Simulation summary

## CaBiI (P4/nmm)
optB86b-vdW results
formation energy per atom: -1.11 eV/atom

## graphite (C) (P6_3/mmc), +1% biaxial strain in the (0001) plane
HSE06 results
calculated electronic band gap: 0.00 eV
measured: unstrained C (graphite, P63/mmc): band gap 0.0 eV (0 K)

## NiAs-type SnCu, at 2 GPa
r2SCAN results
lowest optical phonon frequency at Γ (imaginary shown as negative): 114.9 cm⁻¹

## Zr3N4 (C2/m)
PBE results
formation energy per atom: -1.50 eV/atom